compound & space group & theory & energy of mixing ΔE_mix (reference states: CdS and CdSe, both in space group P42/mnm) [meV atom⁻¹] \\
\hline
ordered CdSe0.75S0.25 & #38 & Stillinger-Weber (force field) & 3.431 \\